rock salt CdO, uniaxially strained by +0.8% along [111] by PBE → density of states within about 0.2 eV of the Fermi energy 0.040 states/eV per atom